First-principles data

At the r2SCAN meta-GGA level, YBi2ScO6 (R3) shows a main Raman peak position of 76 cm⁻¹, a percentage contribution of the strongest mode to the total integrated Raman intensity of 26, a scattering efficiency of the strongest Raman-active phonon of 920 ×10⁻⁹ per cm per sr, a total Raman scattering efficiency S of 3600 ×10⁻⁹ per cm per sr and an average electronic permittivity εel of 5.17.
At the r2SCAN+U level, SrFeO3 (C2/m) shows a g(EF) of 0.064 per eV per atom.
According to r2SCAN+rVV10, Ra2US6 (P42/nmc) has a size of the spin moment per uranium atom with spin-orbit interaction included of 1.79 μ_B and a total spin magnetization with SOC of 1.90 μB per formula unit.
At the r2SCAN+rVV10 with HSE06 band edges level, O on P's site in CdInPSe (R3m) shows a transition level ε(0/+1) measured from the VBM of 1.23 eV and a donor ionization energy (0/+1) of 0.13 eV.
According to MACE-MPA-0 (machine-learned potential), Ti5Ir4Al (P4/mmm) has a formation energy per atom of -0.7 eV atom⁻¹.
According to r2SCAN meta-GGA, HfVAg (P4/nmm) has a formation energy per atom of 0.0 eV atom⁻¹.
According to r2SCAN meta-GGA, Ca2RhSi3 (Fmmm) has a plasma energy of 3.68 eV, a √⟨v_F²⟩ of 4.54 ×10⁵ m/s, a figure of merit ρ0λ of 18.2 ×10⁻¹⁶ Ω m², a plasma frequency along the direction where it is lowest of 1.68 eV, a maximum plasma frequency of 4.45 eV and an electrical resistivity times electron mean free path (ρ·λ) for transport along the best axis of 13.1 ×10⁻¹⁶ Ω m².
At the diffusion Monte Carlo on cohesion (with LDA's fixed nodes) level, CsSi (I41/acd) shows a DMC cohesive energy of 2.80 eV atom⁻¹.